formula & symmetry & functional & result & experimental value \\
\hline
KLaSiS4 & P2_1 & r2SCAN & density 3.02 g/cm³; energy above competing phases -49 meV/atom; cohesive energy 4.74 eV/atom & KLaSiS4 (monoclinic): density 3.127 g/cm³ (single crystal, from X-ray cell) \\
Ni2As & Cmc2_1 & r2SCAN & density 8.72 g/cm³; energy above competing phases 10 meV/atom; cohesive energy 4.30 eV/atom; states at Fermi level 0.34 per eV per atom & - \\